tantalum monohydride (TaH) (I-4m2, no. 119), element: H by PET-OMat, harmonic (on a structure that the potential relaxed and DFT didn't) => edge ratio ν_high/ν_low of the lowest-lying vibrational band gap predicted by an ML potential (1 for a gapless spectrum) 4.74, ZPE (MLIP) 134.2 meV atom⁻¹, vibrational entropy at 298 K from a machine-learning potential 37.8 J/(mol K), MLIP harmonic CV(298 K) 26.0 J/(mol K), MLIP-predicted mean hydrogen phonon frequency 1302 cm⁻¹, 1D u_rms (H, 298 K, ML potential) 0.124 angstrom
RuIrInSn3 (R3m, no. 160) by PET-MAD, harmonic, on a structure that the potential relaxed and DFT didn't => edge ratio ν_high/ν_low of the lowest-lying vibrational band gap predicted by an ML potential (1 for a gapless spectrum) 1, ZPE (MLIP) 21.4 meV atom⁻¹, vibrational entropy at 298 K from a machine-learning potential 255.0 J/(mol K)
Cs2TlSrBr5 (Cmc21, no. 36) by PET-MAD, harmonic (on a structure that the potential relaxed and DFT didn't) => edge ratio ν_high/ν_low of the lowest-lying vibrational band gap predicted by an ML potential (1 for a gapless spectrum) 1, ZPE (MLIP) 12.6 meV atom⁻¹, vibrational entropy at 298 K from a machine-learning potential 523.8 J/(mol K), MLIP harmonic CV(298 K) 221.4 J/(mol K)
Ba2Cu4O5Br2 (I4/m) by PET-OMat, harmonic (on a structure that the potential relaxed and DFT didn't) => edge ratio ν_high/ν_low of the lowest-lying vibrational band gap predicted by an ML potential (1 for a gapless spectrum) 1.21, ZPE (MLIP) 40.0 meV atom⁻¹, vibrational entropy at 298 K from a machine-learning potential 434 J/(mol K), MLIP harmonic CV(298 K) 287 J/(mol K)
K2TaSbO6 (C2/m, no. 12) by PET-MAD, harmonic (on a structure that the potential relaxed and DFT didn't) => edge ratio ν_high/ν_low of the lowest-lying vibrational band gap predicted by an ML potential (1 for a gapless spectrum) 1.07, ZPE (MLIP) 62.6 meV atom⁻¹, vibrational entropy at 298 K from a machine-learning potential 226 J/(mol K), MLIP harmonic CV(298 K) 195 J/(mol K)
tribasic sodium phosphate (Na3PO4) (Pnma, no. 62) by a learned potential, harmonic, on a structure that the potential relaxed and DFT didn't => edge ratio ν_high/ν_low of the lowest-lying vibrational band gap predicted by an ML potential (1 for a gapless spectrum) 1.27, ZPE (MLIP) 72.8 meV atom⁻¹, vibrational entropy at 298 K from a machine-learning potential 175.2 J/(mol K) [experiment: Na3PO4 (P-421c): standard entropy 41.54 cal/(mol K) (298.15 K, adiabatic calorimetry)]
LiPdCu4 (Cmmm, no. 65) by a learned potential, harmonic, on a structure that the potential relaxed and DFT didn't => edge ratio ν_high/ν_low of the lowest-lying vibrational band gap predicted by an ML potential (1 for a gapless spectrum) 1.51, ZPE (MLIP) 36.6 meV atom⁻¹, vibrational entropy at 298 K from a machine-learning potential 183.6 J/(mol K)
ThRu2 (P63/mmc) by PET-MAD, harmonic, on a structure that the potential relaxed and DFT didn't => edge ratio ν_high/ν_low of the lowest-lying vibrational band gap predicted by an ML potential (1 for a gapless spectrum) 1, ZPE (MLIP) 21.9 meV atom⁻¹, vibrational entropy at 298 K from a machine-learning potential 127.2 J/(mol K)
Rb2La2ZnTe5 (Cmcm, no. 63) by PET-MAD, harmonic (on a structure that the potential relaxed and DFT didn't) => edge ratio ν_high/ν_low of the lowest-lying vibrational band gap predicted by an ML potential (1 for a gapless spectrum) 1.09, ZPE (MLIP) 16.4 meV atom⁻¹, vibrational entropy at 298 K from a machine-learning potential 492 J/(mol K), MLIP harmonic CV(298 K) 245 J/(mol K)
calcium sulphate (CaSO4) (I41/amd, no. 141) by a learned potential, harmonic, on a structure that the potential relaxed and DFT didn't => edge ratio ν_high/ν_low of the lowest-lying vibrational band gap predicted by an ML potential (1 for a gapless spectrum) 1.13, ZPE (MLIP) 94.6 meV atom⁻¹, vibrational entropy at 298 K from a machine-learning potential 98.4 J/(mol K) [experiment: CaSO4 (insoluble anhydrite, Cmcm): standard entropy 106.7 J/(mol K) (298.15 K)]
GdMnOsH6 (F-43m, no. 216), element: H by a learned potential, harmonic, on a structure that the potential relaxed and DFT didn't => edge ratio ν_high/ν_low of the lowest-lying vibrational band gap predicted by an ML potential (1 for a gapless spectrum) 2.65, ZPE (MLIP) 143.8 meV atom⁻¹, vibrational entropy at 298 K from a machine-learning potential 139.5 J/(mol K), MLIP-predicted mean hydrogen phonon frequency 1099 cm⁻¹, 1D u_rms (H, 298 K, ML potential) 0.157 angstrom
Ba2TaMoO6 (Fm-3m, no. 225), element: Mo by PET-OMat, harmonic (on a structure that the potential relaxed and DFT didn't) => edge ratio ν_high/ν_low of the lowest-lying vibrational band gap predicted by an ML potential (1 for a gapless spectrum) 1.26, ZPE (MLIP) 54.0 meV atom⁻¹, vibrational entropy at 298 K from a machine-learning potential 247 J/(mol K), MLIP harmonic CV(298 K) 206 J/(mol K), MLIP-predicted mean molybdenum phonon frequency 224 cm⁻¹, 1D u_rms (Mo, 298 K, ML potential) 0.051 angstrom